Computed values

Within HSE, Zn2InSb2 (P-3m1) is found to have a unit cell volume of 126.6 Å³ and a number of atoms in the cell of 5. SrSc2SiO6 (P-1) was studied in r²SCAN, where its volume of the unit cell equals 264.4 Å³ and its number of atoms in the cell equals 20. Within r²SCAN, ZnSiN2 (zinc silicon nitride) (R3m) is found to have a cell volume (hexagonal axes) of 125.8 Å³, a number of atoms in the cell of 12 and a volume per atom of 10.48 Å³. MgVO3 (P-1) was studied in r²SCAN, where its volume of the conventional unit cell equals 99.70 Å³ and its number of formula units Z equals 2. Within HSE, GdSc4 (I4/mmm) (remark: doubtful) is found to have a volume of the unit cell of 270.4 Å³ and a number of atoms in the cell of 10. Within r²SCAN, Ba2YHO3 (P4/nmm) is found to have a volume of the conventional unit cell of 265.0 Å³ and a number of formula units Z of 2. Within r²SCAN, ordered SrAl0.5In0.5Sn (P63mc) is found to have a unit cell volume of 362.7 Å³ and a number of atoms in the cell of 12. Within PET-OMat-S (machine-learned potential), Sn2GeSi5 (P3m1) is found to have a conventional cell volume of 390.3 Å³ and a number of formula units Z of 2. K2UZrS4 (P2/m) was studied in r²SCAN, where its unit-cell volume equals 196.4 Å³, its number of atoms in the cell equals 8 and its volume per atom equals 24.55 Å³. Within HSE, V4O5 (I4/m) is found to have a unit cell volume (18 atoms) of 179.6 Å³. Within r²SCAN, Zr6ZnAg (Pm-3) is found to have a volume of the conventional unit cell of 167.9 Å³ and a number of formula units Z of 1. AcOs (Cmcm) was studied in GGA-PBE, where its conventional cell volume (8 atoms) equals 234.5 Å³. coccinite (mercuric iodide) was studied in PBE+D3(BJ), where its cell volume (Z = 2) equals 240.2 Å³ and its volume per atom equals 40.03 Å³. Within r²SCAN, Ni2Ag2In5Bi (P3m1) is found to have a volume of the unit cell (Z = 1) of 211.6 Å³. Within GGA-PBEsol, V3Rh3Co2 (Immm) is found to have a volume of the unit cell (16 atoms) of 197.7 Å³ and a volume per atom of 12.36 Å³. Within PBEsol+D3, BaMgLa2O5 (Immm) is found to have a volume of the conventional unit cell (18 atoms) of 272.4 Å³.